Simulation summary

DFT (r2SCAN) run on Fe5Li3O9 (space group P2_1, #4) finished: magnetic moment = 0.00 μB/formula unit
DFT (r2SCAN) run on GaMoO3 (space group P-1) finished: total magnetic moment per formula unit = 0.00 μB
DFT (r2SCAN) run on AlGaCo4Ti2 (space group I-4m2, #119) (remark: doubtful; another spin order may be lower) finished: net moment per formula unit = 2.01 μB
DFT (PBE) run on LuK3Cl6 (space group P-31c, #163) finished: magnetic moment per formula unit = 0.00 μB
r2SCAN+U+rVV10 run on MnZnI4 (space group P-42c, #112) (remark: the magnetic order is undecided) finished: net magnetic moment = 0.00 μB per formula unit
DFT (PBE) run on CoCrZr (space group Amm2, #38) finished: magnetic moment = 0.16 μB per formula unit
optB88-vdW run on orthorhombic EuF3 finished: magnetic moment = 6.0 μB/formula unit
DFT (r2SCAN) run on ZnIrOsV (space group P4/nmm, #129) finished: total magnetic moment = 0.00 μB/formula unit
BEEF-vdW run on BiPtTb (space group F-43m, #216) (remark: another spin order may be lower) finished: magnetic moment = 5.87 μB/formula unit
DFT (r2SCAN) run on RuAgTeO6 (space group P-31c, #163) finished: magnetic moment = 0.00 μB/formula unit
r2SCAN+SOC run on WNiF6 (space group R-3, #148) finished: net magnetic moment = 0.09 μB/formula unit
DFT (r2SCAN) run on SnPt2Mg2Si (space group P2_1/m, #11) finished: total magnetic moment = 0.00 μB per formula unit